C22H24CdCl2N8O2S2 in P-1
functional: r2SCAN+rVV10
cell volume V (61 atoms): 616.7 Å³
volume per atom: 10.11 Å³

AlCo<sub>2</sub>Nb in P4/mmm
functional: PBE
cell volume V: 51.68 Å³
number of atoms in the cell: 4